Computed values

Task: estimate the DFT-r2SCAN result for PtPdZrSc (#216).
Answer: Poisson ratio (ν) 0.41, theoretical density 9.97 g/cm³ and bulk modulus B 141 GPa